DFT results

amorphous Zr–N (67 at.% Zr and 33 at.% N)
functional: r2SCAN meta-GGA
remark: a learned potential made the glass; some cells are partly ordered
Kubo–Greenwood electrical resistivity at 300 K: 237 micro-ohm cm

CuAlGe2P4 (space group I-4, No. 82)
functional: r2SCAN meta-GGA
ΔH_f: -0.30 eV/atom

Sc3MoB7 (space group Cmcm, No. 63)
functional: r2SCAN meta-GGA
unscreened free-electron (Drude) plasma energy: 1.86 eV
lowest bare plasma energy over all polarisations: 1.57 eV
lowest bulk plasmon energy: 20.32 eV
opaque-surface solar absorptance α_sol: 51 %
luminous transmittance T_lum for a 10 nm thin film: 28 %
spectral width of the hyperbolic regime: 0.00 eV

Cs2RbKI4 (space group P2/m)
functional: r2SCAN+rVV10
b-axis hole effective mass: 2.5 m₀
m_h* (6° from a*): 2.5 m₀
effective mass of holes at 6° to the c-axis: 2.6 m₀

BaSr2In3 (space group P4/mmm, No. 123)
functional: r2SCAN meta-GGA
worst-axis resistivity scaling figure of merit ρ_0 × λ: 19.4 ×10⁻¹⁶ Ω m²

AgPbAsS3 (space group P21/c), interstitial H
functional: HSE06 hybrid DFT
(+/-) defect level above the top of the valence band: 1.46 eV
(+/-) defect level below the bottom of the conduction band: 0.63 eV

Ruddlesden–Popper Sr3Ti2O7, titanium vacancy (V(Ti))
functional: HSE06 hybrid DFT
(2+/+) defect level above the top of the valence band: 0.85 eV
(2+/+) defect level below the bottom of the conduction band: 2.61 eV
(+/0) defect level above the top of the valence band: 0.88 eV
donor ionization energy (+/0): 2.58 eV
(0/2-) defect level above the top of the valence band: 1.31 eV
(0/2-) defect level below the bottom of the conduction band: 2.14 eV

LaNi2Cu2 (space group I4/mmm, No. 139)
functional: r2SCAN meta-GGA
ω_p: 4.07 eV
r.m.s. Fermi speed: 4.73 ×10⁵ m/s
ρλ: 14.9 ×10⁻¹⁶ Ω m²
lowest Drude plasma frequency: 3.71 eV
maximum Drude plasma frequency: 4.24 eV
ρλ product along the best axis: 14.0 ×10⁻¹⁶ Ω m²

NaTlGaI3 (space group P21/m, No. 11)
functional: r2SCAN+rVV10
atomic volume: 36.3 Å3/atom

YAg2Ge2 (space group I4/mmm, No. 139)
functional: r2SCAN meta-GGA
Y-site V_zz: 2.22 ×10²¹ V/m²
electric field gradient asymmetry η at the yttrium nucleus: 0.00
Ag-site V_zz: -3.10 ×10²¹ V/m²
electric field gradient asymmetry η at the silver nucleus: 0.00
Ge-site V_zz: 4.70 ×10²¹ V/m²
electric field gradient asymmetry η at the germanium nucleus: 0.00

Rb2AgCrSe4 (space group Fddd, No. 70)
functional: r2SCAN+rVV10
Ag-4d N(E_F) per eV per Ag atom: 0.11
Cr-3d N(E_F) per eV per Cr atom: 1.37
Se-4p N(E_F) per eV per Se atom: 0.44

P-3m1 MgBr2 (0001)/Fm-3m ThO2 (111) interface, coincidence cell 2
functional: r2SCAN+rVV10 with HSE06 band edges
VBM of MgBr2 relative to ThO2: -1.21 eV
CBM of MgBr2 relative to ThO2: -1.78 eV

KGd2CuMo4O16 (space group C2/c, No. 15)
functional: r2SCAN meta-GGA
Gd NQCC (absolute value): 153 MHz
highest Gd NQR frequency: 80.0 MHz
Cu-site V_zz: 3.36 ×10²¹ V/m²
electric field gradient asymmetry η at the copper nucleus: 0.62
Cu NQCC (absolute value): 17.9 MHz
highest Cu NQR frequency: 9.51 MHz

YSb2 (space group Cmce, No. 64)
functional: r2SCAN+rVV10
remark: metallic, and in good metals electrons carry most of the heat
B/G: 1.89
v_l: 4.10 km s⁻¹
transverse speed of sound: 2.28 km s⁻¹
Debye sound velocity v_D: 2.54 km s⁻¹
Debye temperature: 250 K
κ_min: 0.53 W/m-K

NbRuAs (space group P-62m, No. 189), ruthenium-99 Mössbauer spectra
functional: r2SCAN meta-GGA
δ_IS (Ru, rel. to Ru metal): -0.48 mm/s
quadrupolar coupling constant at the Ru nucleus: 0.30 mm/s
Ru-site V_zz: 3.86 ×10²¹ V/m²
electric field gradient asymmetry η at the ruthenium nucleus: 0.10

Mg(H2SO4)2(HSO4)2 (space group P21/c)
functional: r2SCAN+rVV10
electron m* (∥ b): 0.54 m₀
effective mass of electrons at an angle of 11° to [10−1]: 0.55 m₀
effective mass of electrons at an angle of 13° to [101]: 0.57 m₀

CaVF4 (space group I41md, No. 109)
functional: r2SCAN+U
energy above the convex hull: 55 meV per atom
mass per unit volume: 3.28 g/cm^3

Ba2SnRuO6 (space group Fm-3m, No. 225)
functional: r2SCAN meta-GGA
NN Ru–O separation: 2.02 Å
NN Sn–O separation: 2.06 Å
NN Ba–O separation: 2.89 Å

BiGeTe3 (space group P-31m)
functional: r2SCAN+rVV10
maximum M_2 (longitudinal acoustic mode): 9824 10⁻¹⁵ s³/kg
Brillouin figure (n⁷p²/ρv)_max: 44278.8 10⁻⁹ m² s/kg
pressure dependence of the mean index of refraction d⟨n⟩/dP: 254.22 10⁻³ per GPa
largest stress-optical coefficient: 285.89 per TPa

Y2ScAuO (space group P4/mmm, No. 123)
functional: r2SCAN meta-GGA
worst-axis resistivity scaling figure of merit ρ_0 × λ: 21.6 ×10⁻¹⁶ Ω m²
transport spin polarization P_t: -1 %

CuNiP2O7 (space group P-1)
functional: r2SCAN+U
effective mass of electrons: 22.00 m₀

Ca2In9Sn (space group P4/mmm)
functional: r2SCAN meta-GGA
atomic volume: 26.2 Å3/atom

MoAs2 (space group C2/m, No. 12)
functional: r2SCAN meta-GGA
remark: metallic, and in good metals electrons carry most of the heat
electronic thermal conductivity from the Wiedemann–Franz law at 300 K: 12 W/m-K
B/G: 1.57
v_l: 5.87 km s⁻¹
transverse speed of sound: 3.45 km s⁻¹
Debye sound velocity v_D: 3.82 km s⁻¹
Debye temperature: 443 K
κ_min: 1.1 W/m-K

Bi(CO3)F (space group P-62m)
functional: r2SCAN shifted to the HSE06 gap + spin-orbit coupling
ordinary refractive index at 589 nm: 2.02
refractive index at 589 nm for light polarized along c: 2.27

BaIr4B4 (space group P42/n, No. 86)
functional: r2SCAN meta-GGA
Ba-site V_zz: 15.5 ×10²¹ V/m²
electric field gradient asymmetry η at the barium nucleus: 0.00
Ba NQCC (absolute value): 88.5 MHz
highest Ba NQR frequency: 44.2 MHz
B-site V_zz: 1.34 ×10²¹ V/m²
electric field gradient asymmetry η at the boron nucleus: 0.81

Zr2ZnN (space group R-3m, No. 166), hafnium dopant on a zirconium site (Hf(Zr)), 1/14 substitution
functional: HSE06 hybrid DFT
substitutional energy: 0.10 eV

Cs2MoS4(101) (space group Pnma, No. 62), top layer 2 S, then Cs
functional: r2SCAN+rVV10
perpendicular relaxation of the outermost sulfur atoms away from the slab's central plane: -0.06 Å

CaLaCrTiO6 (space group Pc), (001) surface
functional: r2SCAN+U
γ_surf: 1.43 J m⁻²

K2Sn(SO4)2 (space group R-3m, No. 166)
functional: r2SCAN meta-GGA
K-site V_zz: -0.70 ×10²¹ V/m²
electric field gradient asymmetry η at the potassium nucleus: 0.00
K NQCC (absolute value): 1.02 MHz
highest K NQR frequency: 0.508 MHz
Sn-site V_zz: -6.15 ×10²¹ V/m²
electric field gradient asymmetry η at the tin nucleus: 0.00

CsCoVF6 (space group P-1, No. 2)
functional: r2SCAN+U
n(F 2p) per atom summed over filled states: 5.7
VBM-referenced center of mass of the occupied F 2p partial DOS: -4.78 eV

Gd10Si8O3 (space group P6/mmm, No. 191)
functional: r2SCAN meta-GGA
d ln M/d ln V: 0.01
bulk modulus: 96.6 GPa

KTaO3/BaTiO3 on SrTiO3(001)
functional: a dielectric-dependent hybrid + spin-orbit coupling
remark: this method failed a lab check: barrier for electrons
CBM of BaTiO3 relative to KTaO3: -0.109 eV